DFT results

Compound & Space group & Functional & Largest shear thickness coupling k2 [%] & Largest clamped film e31f [C/m²] & Largest harvesting figure [GPa] \\
\hline
Cu$_3$TaSe$_3$S & R3m & r2SCAN meta-GGA & 1.2 & 0.14 & 0.34 \\
Ta2FePdSn2 & I-42d & r2SCAN meta-GGA & 6.4 & 1.59 & 8.3 \\
Cu$_2$ZnZrS$_4$ & I$\bar{4}$2m & r2SCAN meta-GGA & 0.8 & 0.18 & 0.31 \\
Na$_2$PtF$_6$ & P321 & r2SCAN meta-GGA & 0.3 & 0.06 & 0.11 \\
Ca$_4$Ta$_6$O$_{19}$ & I23 & r2SCAN meta-GGA & 12.7 & 1.64 & 7.8 \\
cubic CsClO$_4$ & - & r2SCAN meta-GGA & 0.6 & 0.05 & 0.06 \\
MgCd$_2$Se$_2$S & Cmc2$_1$ & r²SCAN+rVV10 and r²SCAN & 4.7 & 0.39 & 1.9 \\
Ba$_4$OI$_6$ & P6$_3$mc & r²SCAN+rVV10 and r²SCAN & 0.8 & 0.12 & 0.2 \\
Sr$_2$MgBi$_2$ & Cmc2$_1$ & r²SCAN+rVV10 and r²SCAN & 13.5 & 0.87 & 4.9 \\
Mg$_3$InGaO$_6$ & R3m & r2SCAN meta-GGA & 1.4 & 0.32 & 1.2 \\
Li$_4$Al$_3$Ge$_3$O$_{12}$Br & P$\bar{4}$3n & r2SCAN meta-GGA & 1.8 & 0.19 & 0.74 \\
ZnGaAlTe$_2$Se$_2$ & P1 & r²SCAN+rVV10 and r²SCAN & 0.3 & 0.08 & 0.07 \\
MgZn$_2$WO$_6$ & R3 & r2SCAN meta-GGA & 5.3 & 1.04 & 3.7 \\
Zn$_3$TeSe$_2$ & Cc & r²SCAN+rVV10 and r²SCAN & 0.0 & 0.01 & 0 \\
Cd4BeTe5 & I-4 & r²SCAN+rVV10 and r²SCAN & 0.3 & 0.09 & 0.1 \\
InGeWO$_6$ & P4$_2$nm & r²SCAN+U and HSE06 & 0.9 & 0.67 & 2.3 \\
AlTaO$_4$ & I4$_1$md & r2SCAN meta-GGA & 0.9 & 0.41 & 0.68 \\
CdZn$_4$Te$_4$S & Imm2 & r²SCAN+rVV10 and r²SCAN & 0.0 & 0.03 & 0 \\
BaMgO$_2$ & P3$_1$21 & r2SCAN meta-GGA & 8.9 & 0.95 & 8.6 \\